Simulation summary

Q: What does r2SCAN+U+rVV10 give for Tl2CuCrBr6 [Fm-3m]?
A: The volume of the unit cell (40 atoms) is 1070 Å³ and the volume per atom is 26.75 Å³.

Q: What does r2SCAN give for TlTeF5 [P2_1/m]?
A: The volume of the unit cell (14 atoms) is 250.6 Å³.

Q: What does r2SCAN give for PrRu2Si2 [Fddd]?
A: The volume of the unit cell (40 atoms) is 744.4 Å³ and the volume per atom is 18.61 Å³.

Q: What does HSE06 give for K2Ba2GaBO6 [Cm]?
A: The volume of the unit cell (Z = 2) is 412.6 Å³ and the volume per atom is 17.19 Å³.

Q: What does PET-OMat-S (machine-learned potential) give for tetragonal tungstia [P4/ncc]?
A: The volume of the unit cell (Z = 4) is 229.6 Å³.

Q: What does r2SCAN give for Sr2CrRuO6 [P6_3mc]?
A: The volume of the unit cell (Z = 2) is 245.8 Å³.

Q: What does r2SCAN give for AgCaSbO4 [I-4]?
A: The volume of the unit cell (Z = 2) is 271.1 Å³.

Q: What does SevenNet-l3i5 (machine-learned potential) give for Zr2CoSi [Pmc21]?
A: The volume of the unit cell is 138.4 Å³ and the number of atoms in the cell is 8.

Q: What does r2SCAN+rVV10 give for MgPt2Sn2 [Pmmn]?
A: The volume of the unit cell (Z = 2) is 195.4 Å³.

Q: What does r2SCAN give for NbRuGe [Ima2]?
A: The volume of the unit cell is 552.2 Å³ and the number of formula units Z is 12.

Q: What does r2SCAN+rVV10 give for In2Ge3Sb2 [Pm]?
A: The volume of the unit cell is 1651 Å³ and the number of formula units Z is 8.

Q: What does PBE give for ZrV2Nb2N5 [Imm2]?
A: The volume of the unit cell (Z = 2) is 207.0 Å³ and the volume per atom is 10.35 Å³.